Simulation summary

RhSi<sub>4</sub> [P3<sub>1</sub>21] by r2SCAN meta-GGA => R(450 nm) 55 %, R(550 nm) 54 %, R(633 nm) 52 %, R(650 nm) 51 %
Sc<sub>2</sub>MgMo [Pmmm] by r2SCAN meta-GGA => R(450 nm) 51 %, R(550 nm) 52 %, R(633 nm) 48 %, R(650 nm) 48 %
Nb4AuIn [Cmmm] by r2SCAN meta-GGA => R(450 nm) 52 %, R(550 nm) 53 %, R(633 nm) 57 %, R(650 nm) 59 %
NbGa<sub>2</sub> [Pnma] by r2SCAN meta-GGA => R(450 nm) 49 %, R(550 nm) 52 %, R(633 nm) 50 %, R(650 nm) 50 %
MoRu<sub>4</sub>Ga<sub>3</sub> [I4/mmm] by r2SCAN meta-GGA => R(450 nm) 59 %, R(550 nm) 56 %, R(633 nm) 53 %, R(650 nm) 54 %
RhIr<sub>7</sub> [Fm-3m] by r2SCAN meta-GGA => R(450 nm) 76 %, R(550 nm) 74 %, R(633 nm) 75 %, R(650 nm) 75 %
LaMnCuSi2 [I-4m2] by r2SCAN meta-GGA => R(450 nm) 46 %, R(550 nm) 48 %, R(633 nm) 50 %, R(650 nm) 50 %
TiWCrMn [F-43m] by r2SCAN meta-GGA => R(450 nm) 61 %, R(550 nm) 59 %, R(633 nm) 57 %, R(650 nm) 57 %
Rh<sub>2</sub>GeP [P2<sub>1</sub>/c] by r2SCAN meta-GGA => R(450 nm) 49 %, R(550 nm) 52 %, R(633 nm) 52 %, R(650 nm) 52 %
LaHfAuAs<sub>3</sub> [P2<sub>1</sub>/m] by r2SCAN meta-GGA => R(450 nm) 46 %, R(550 nm) 46 %, R(633 nm) 41 %, R(650 nm) 40 %
YPdZnGa<sub>2</sub> [I-4m2] by r2SCAN meta-GGA => R(450 nm) 39 %, R(550 nm) 42 %, R(633 nm) 66 %, R(650 nm) 67 %
Y<sub>4</sub>CoGa<sub>12</sub> [Im-3m] by r2SCAN meta-GGA => R(450 nm) 63 %, R(550 nm) 60 %, R(633 nm) 60 %, R(650 nm) 60 %
Pd<sub>3</sub>Au<sub>2</sub>B [Immm] by r2SCAN meta-GGA => R(450 nm) 47 %, R(550 nm) 52 %, R(633 nm) 57 %, R(650 nm) 58 %
holmium nickel silicide (HoNi2Si2) [#139] by r2SCAN meta-GGA => R(450 nm) 38 %, R(550 nm) 40 %, R(633 nm) 49 %, R(650 nm) 51 %
Sc<sub>5</sub>Rh<sub>4</sub>Al [P4/mmm] by r2SCAN meta-GGA => R(450 nm) 39 %, R(550 nm) 45 %, R(633 nm) 52 %, R(650 nm) 54 %
IrSnAs [P21/c] by r2SCAN meta-GGA => R(450 nm) 45 %, R(550 nm) 37 %, R(633 nm) 37 %, R(650 nm) 38 %
Ca2Pt3Cu [P63/mmc] by r2SCAN meta-GGA => R(450 nm) 55 %, R(550 nm) 51 %, R(633 nm) 55 %, R(650 nm) 55 %
HfNiGe [Pnma] by r2SCAN meta-GGA => R(450 nm) 47 %, R(550 nm) 49 %, R(633 nm) 52 %, R(650 nm) 53 %
La2NiZnC [P4/mmm] by r2SCAN meta-GGA => R(450 nm) 52 %, R(550 nm) 60 %, R(633 nm) 56 %, R(650 nm) 55 %
Zr<sub>4</sub>RhCu [Cmmm] by r2SCAN meta-GGA => R(450 nm) 59 %, R(550 nm) 61 %, R(633 nm) 63 %, R(650 nm) 63 %
Cr<sub>2</sub>SiB<sub>2</sub> [Cmmm] by r2SCAN meta-GGA => R(450 nm) 54 %, R(550 nm) 57 %, R(633 nm) 57 %, R(650 nm) 56 %
HoSe2 [P4/nmm] by r2SCAN meta-GGA => R(450 nm) 17 %, R(550 nm) 29 %, R(633 nm) 51 %, R(650 nm) 55 %
YIrPdIn [F-43m] by r2SCAN meta-GGA => R(450 nm) 44 %, R(550 nm) 42 %, R(633 nm) 52 %, R(650 nm) 55 %
La<sub>2</sub>C<sub>2</sub>Te [C2/c] by r2SCAN meta-GGA => R(450 nm) 19 %, R(550 nm) 29 %, R(633 nm) 41 %, R(650 nm) 43 %
Y<sub>2</sub>Ni<sub>2</sub>Sn [Immm] by r2SCAN meta-GGA => R(450 nm) 47 %, R(550 nm) 54 %, R(633 nm) 53 %, R(650 nm) 53 %
Nb<sub>3</sub>Te [Pm-3n] by r2SCAN meta-GGA => R(450 nm) 56 %, R(550 nm) 63 %, R(633 nm) 63 %, R(650 nm) 62 %
Sc<sub>4</sub>SbSe<sub>2</sub> [Cmcm] by r2SCAN meta-GGA => R(450 nm) 28 %, R(550 nm) 42 %, R(633 nm) 46 %, R(650 nm) 46 %
BaMo2(PO4)3 [R-3c] by r2SCAN+U => R(450 nm) 7 %, R(550 nm) 8 %, R(633 nm) 7 %, R(650 nm) 7 %
Ti<sub>3</sub>NbC<sub>2</sub>P<sub>2</sub> [P3m1] by r2SCAN meta-GGA => R(450 nm) 47 %, R(550 nm) 48 %, R(633 nm) 48 %, R(650 nm) 48 %
Sr<sub>2</sub>MgIn<sub>4</sub>Al<sub>3</sub> [P-4m2] by r2SCAN meta-GGA => R(450 nm) 63 %, R(550 nm) 60 %, R(633 nm) 61 %, R(650 nm) 60 %
Ca<sub>2</sub>Pt<sub>3</sub>AuZn<sub>4</sub> [P-4m2] by r2SCAN meta-GGA => R(450 nm) 57 %, R(550 nm) 65 %, R(633 nm) 64 %, R(650 nm) 64 %
Pd<sub>2</sub>SnP [Pnma] by r2SCAN meta-GGA => R(450 nm) 57 %, R(550 nm) 61 %, R(633 nm) 63 %, R(650 nm) 63 %